Formula, Symmetry, Case, Method, Remark, Result
hexagonal CaIrB, No. 187, -, r2SCAN meta-GGA, -, interband part of Im ε(ω) at a photon energy of 3 eV 17; interband part of Im ε(ω) at a photon energy of 5 eV 5.9
orthorhombic AgPSe2, No. 19, -, r2SCAN+rVV10, -, principal component of the electric field gradient at the silver site 14.0 ×10²¹ V/m²; (Vxx − Vyy)/Vzz at the Ag site 0.61; principal component of the electric field gradient at the phosphorus site -9.52 ×10²¹ V/m²; (Vxx − Vyy)/Vzz at the P site 0.29
LiDySe2, R-3m, -, r2SCAN meta-GGA, -, εs 19.2
Ti2AlC(0001) deposited on orthorhombic BiVO4(010), -, -, r2SCAN+rVV10 with HSE06 band edges, this method failed a lab check: a barrier's change between two metals on one substrate, hole injection barrier 3.27 eV
cubic CaHfNi2, No. 225, -, "Meep, on r2SCAN", -, wire-grid polarizer extinction ratio at 365 nm 25.4 dB; transmittance of the wire-grid polariser at a wavelength of 365 nm 65 %
hexagonal B5O3N3, No. 189, -, DD-RSH-CAM, -, calculated minimum direct energy gap less the fundamental gap with the dielectric-dependent range-separated hybrid DD-RSH-CAM 0.00 eV
Hg3ZnS4, Amm2, at 2 GPa, Stillinger-Weber (force field), -, atomic volume 23.1 Å³/atom
HfZrNb2Sn2, I4mm, "(100) surface, 4.0 Å film", r2SCAN+SOC, -, density of electronic states g(E) within roughly 0.2 eV on either side of the Fermi level 1.298 states/eV per atom
tetragonal SrYSn6, No. 123, -, PBEsol + spin-orbit coupling, -, high-energy cut-off of the phonon spectrum 20 meV
tetragonal IrPt, No. 129, -, PET-OMat-S (machine-learned potential), -, lowest optical phonon frequency at Γ (imaginary shown as negative) 81.36 cm-1
tetragonal Li8N2Te, No. 109, Si substitutional on N, r2SCAN with HSE06 band edges, further charges may be stable, transition level (3+/0) above Ev 1.07 eV; transition level (3+/0) below Ec 2.31 eV; acceptor level (0/−) above Ev 2.00 eV; acceptor level (0/−) below Ec 1.39 eV
double half-Heusler Ti2FeNiSb2, -, -, r2SCAN meta-GGA, -, Ti 3d PDOS per atom integrated over occupied states 2.9; DOS-weighted average of E − E_VBM over occupied Ti 3d states -1.57 eV; Fe 3d PDOS per atom integrated over occupied states 7.2; DOS-weighted average of E − E_VBM over occupied Fe 3d states -1.07 eV; Ni 3d PDOS per atom integrated over occupied states 8.9; DOS-weighted average of E − E_VBM over occupied Ni 3d states -2.30 eV
CoPd5Te, P4/mmm, -, r2SCAN meta-GGA, -, dNN(Pd–Te) 2.68 Å; dNN(Co–Pd) 2.73 Å; smallest palladium–palladium separation d_min 2.73 Å
orthorhombic Ba5P4, No. 62, -, r2SCAN+rVV10 shifted to the HSE06 gap, -, calculated excess of the optical onset over the energy gap 0.22 eV; direct optical absorption onset E_onset at 10 μm⁻¹ 2.08 eV; α_direct at λ = 589 nm 11 per μm; ideal solar cell efficiency for a 0.5 μm thick absorber with direct absorption only 23.8 %
cubic Cs2PbCrCl6, No. 225, in the ferromagnetic phase, r2SCAN meta-GGA, -, ΔHf -1.77 eV atom⁻¹
triclinic Cr5(PO4)4, No. 2, -, r2SCAN+U, without LO-TO splitting, top zone-centre optical mode 1190 cm-1